DFT results

With PBEsol, we obtain for orthorhombic CrFe2Pd2 (space group #69) (remark: doubtful) an average distance between Fe and its 8 nearest neighbours of 2.545 Å.